First-principles data

Compound	Space group	Theory	Spin polarisation of the current [%]
CuPd6Ni	P4/mmm, No. 123	r²SCAN	31
Li4MnPu3Se8	R-3m	r²SCAN	100
Na2US3	C2/m	r²SCAN	100